Task: estimate the DFT-r2SCAN result for ScIr₂Ga in No. 225.
Answer: conventional cell volume (16 atoms) 239.9 Å³ and volume per atom 14.99 Å³

Q: What does DFT-r2SCAN give for Cu₄Hf₃O₈ in No. 166?
A: The unit cell volume (hexagonal axes, 45 atoms) is 626.0 Å³.

Q: What does DFT-PBEsol give for Ba₃SrZr₂Sn₂O₁₂ in No. 107?
A: The unit cell volume is 566.7 Å³ and the number of formula units Z is 2.

Q: What does DFT-PBEsol give for VZrC₂ in No. 187?
A: The conventional cell volume is 50.90 Å³ and the number of formula units Z is 1.

Q: What does DFT-r2SCAN give for BaPd₃Ag₂ in No. 65?
A: The unit cell volume is 245.2 Å³, the number of atoms in the cell is 12 and the volume per atom is 20.43 Å³.

Task: estimate the r²SCAN+rVV10 result for U₃ZrSb₅ in No. 193.
Answer: cell volume V 468.2 Å³, number of atoms in the cell 18 and volume per atom 26.01 Å³

Task: estimate the PET-MAD-S 1.6 (machine-learned potential) result for ordered Hf₀.₅Zr₀.₅Se₂ in No. 123.
Answer: unit cell volume (6 atoms) 141.1 Å³

Task: estimate the DFT-r2SCAN result for Ag₂PbSiS₂Se₂ in No. 42.
Answer: cell volume (Z = 4) 794.9 Å³ and volume per atom 24.84 Å³

Q: What does LAK give for EuPO₄ in No. 14?
A: The unit cell volume (Z = 4) is 291.4 Å³.

Task: estimate the PBE+D4 result for InGa₂Al₃As₂P₄ in No. 8.
Answer: unit cell volume (24 atoms) 527.5 Å³ and volume per atom 21.98 Å³

Q: What does MACE-MPA-0 (machine-learned potential) give for WNbIrPt in Pmm2?
A: The cell volume V is 62.65 Å³ and the number of atoms in the cell is 4.

Q: What does DFT-PBE give for Zr₉Mn₄P in No. 63?
A: The volume of the conventional unit cell is 1049 Å³ and the number of atoms in the cell is 56.

Q: What does DFT-r2SCAN give for ordered Cs₀.₂₅Rb₀.₇₅SnBi in No. 8?
A: The unit cell volume is 1006 Å³, the number of atoms in the cell is 24 and the volume per atom is 41.93 Å³.

Task: estimate the DFT-PBEsol result for Ca4Cu2SO5 in C2/m.
Answer: unit cell volume (Z = 2) 353.2 Å³

Task: estimate the DFT-r2SCAN result for ordered Ta₀.₇₅Nb₀.₂₅C in No. 12.
Answer: volume of the unit cell (16 atoms) 178.8 Å³

Task: estimate the TM result for BaAuPdGe2 in I-4m2 (remark: doubtful: the cell isn't fully relaxed).
Answer: unit cell volume (Z = 2) 213.1 Å³

Q: What does PBE+U give for Ni₄ZnO₅ in No. 12?
A: The unit cell volume (Z = 2) is 190.4 Å³ and the volume per atom is 9.520 Å³.

Task: estimate the PET-MAD-S 1.6 (machine-learned potential) result for Cu6SnGe in Pmm2.
Answer: volume of the unit cell 105.5 Å³ and number of atoms in the cell 8

Task: estimate the DFT-r2SCAN result for AgAu6Zn2 in C2/m.
Answer: unit cell volume (Z = 2) 302.0 Å³

Task: estimate the DFT-PBEsol result for TiZn₅Sb in No. 123.
Answer: cell volume V 118.3 Å³, number of atoms in the cell 7 and volume per atom 16.90 Å³

Q: What does DFT-PBE give for cubic LaFeO3 in Pm-3m?
A: The unit cell volume is 58.59 Å³ and the number of atoms in the cell is 5.

Task: estimate the DFT-HSE06 result for TaMo5Pt10 in Immm.
Answer: unit cell volume (Z = 2) 486.1 Å³ and volume per atom 15.19 Å³

Q: What does DFT-PBEsol give for ordered In₀.₂₅Ga₀.₇₅N in No. 160?
A: The unit cell volume (hexagonal axes, 24 atoms) is 296.7 Å³ and the volume per atom is 12.36 Å³.

Q: What does PET-OMat-S (machine-learned potential) give for Mn₂AuAl in No. 47?
A: The cell volume (4 atoms) is 59.37 Å³.